formula; space group; case; theory; calculated band gap [eV]; experiment
BaLa8Ir4; C2/m; (110) surface, 8.2 Å film; HSE06; 0.00; -
Sn₄Ge₄SeSTe₆; P-1; (001) in-plane biaxial strain of +1.2%; AM05; 0.16; -
LiCu₆Ge; P-6m2; -; HISS; 0.00; -
Mg₃P₂; R-3c; -; HSE06; 1.90; Mg3P2 (Ia-3): band gap = 1.6 eV (approximate value)
LiPbVCl₆; P312; -; HSE06; 2.83; -
MnCu₁₅Au₄; P4/mmm; -; r²SCAN; 0.00; -
Ta2CrFe; P4/mmm; -; r²SCAN; 0.00; -
GaSe; C2/m; -; HSE06; 1.47; GaSe (phase not stated): band gap = 2.1 eV (indirect)